Simulation summary

At the r²SCAN+rVV10 level, trigonal Lu3SCl7 (P3m1) shows a Lu-site Vzz of 5.88 ×10²¹ V/m², an EFG asymmetry parameter η at the Lu site of 0.49, a magnitude of e²qQ/h at the Lu site of 497 MHz, a highest zero-field quadrupole resonance frequency of the Lu nuclei of 104 MHz, a S-site Vzz of -0.149 ×10²¹ V/m² and an EFG asymmetry parameter η at the S site of 0.00.

At the r²SCAN level, the tetragonal Pt2MnTi(101) surface (P4/mmm) shows a surface energy per unit area of 2.07 J m-2.

At the r²SCAN+U level, orthorhombic VMgO3 (Cmcm) shows an average linear thermal expansion coefficient at 300 K of 1.7 ppm/°C, a mean coefficient of linear thermal expansion from 300 to 1000 K of 3.4 ppm/°C, a mean linear CTE at 300 K (full QHA) of 1.7 ppm/°C, a Gruneisen constant at 300 K of 0.28, a thermal pressure coefficient γV at 300 K of 0.60 MPa/K and a zero-point volume expansion of 0.75 % of volume.

At the HSE06 + spin-orbit coupling level, n-type conduction in trigonal NiKIO6 (P312) shows a Seebeck coefficient at 900 K and a carrier concentration of 1e+18 cm⁻³ of -826 μV K⁻¹, a Seebeck coefficient at 900 K and a carrier concentration of 1e+19 cm⁻³ of -627 μV K⁻¹, a Seebeck coefficient at 900 K and a carrier concentration of 1e+20 cm⁻³ of -429 μV K⁻¹ and a Seebeck coefficient at 900 K and a carrier concentration of 1e+21 cm⁻³ of -229 μV K⁻¹.